First-principles data

Within PBEsol, AsIn2N (P-4m2) is found to have a cell volume V of 167.7 Å³ and a number of formula units Z of 2.
CuAu-ordered In0.5Ga0.5Sb was studied in PET-MAD-S 1.6+D3(BJ) (machine-learned potential), where its unit cell volume (4 atoms) equals 125.5 Å³ and its volume per atom equals 31.37 Å³.
MoS9Te2 (Cmmm) was studied in PET-MAD-S 1.6 (machine-learned potential), where its unit-cell volume equals 671.3 Å³ and its number of atoms in the cell equals 24.
Rh3PbGe2 (P-62m) was studied in r2SCAN, where its unit cell volume (Z = 1) equals 105.5 Å³ and its volume per atom equals 17.58 Å³.
Hf2TaC3 (I4/mmm) was studied in PET-MAD-S 1.6 (machine-learned potential), where its cell volume V equals 143.4 Å³ and its number of atoms in the cell equals 12.
Within r2SCAN+SOC, Cl2Cs4I3Tl (P1) is found to have a unit-cell volume of 503.3 Å³ and a number of formula units Z of 1.
B3LaN4 (P-62c) was studied in r2SCAN+rVV10, where its cell volume V equals 146.2 Å³ and its number of atoms in the cell equals 16.
scandium cobalt gallium germanide (Sc2CoGaGe) (C2/m) was studied in MACE-MPA-0 (machine-learned potential), where its cell volume equals 344.1 Å³ and its number of formula units Z equals 4.
ordered In0.5Al0.5As (Cm) was studied in r2SCAN, where its cell volume equals 611.7 Å³ and its number of atoms in the cell equals 24.
Within r2SCAN+U+rVV10, K4TlMn3Br12 (Im-3m) is found to have a unit cell volume (Z = 2) of 1265 Å³.
AcK2SbTe4 (P2/m) was studied in mBEEF, where its cell volume equals 313.2 Å³ and its number of formula units Z equals 1.
the U-Pd-Ga compound UPd2Ga3 (P6/mmm) was studied in PET-OMat-S (machine-learned potential) (remark: not the ground state), where its unit cell volume (Z = 1) equals 106.7 Å³.